ordered In0.25Al0.75As in P-43m, cubic, As on the Al site
functional: HSE06 hybrid DFT
0–0 transition energy for electron capture starting from charge state +1: 1.14 eV
structural relaxation energy after a defect of charge +1 captures an electron: 0.16 eV
⟨ħω⟩ (e⁻ capture, initial q = +1): 31 meV
lower limit of the Huang-Rhys parameter for electron capture at q = +1: 5.1
classical nonradiative multiphonon (NMP) barrier for electron capture in charge state +1: 1.56 eV
luminescence peak if a centre of charge +1 captures an electron radiatively: 0.99 eV

C5HN9O4 in P21/c
functional: r2SCAN+rVV10
mean Bader atomic volume of carbon: 7.1 Å³
mean Bader atomic volume of hydrogen: 2.3 Å³
mean Bader atomic volume of oxygen: 16.4 Å³
mean Bader atomic volume of nitrogen: 12.4 Å³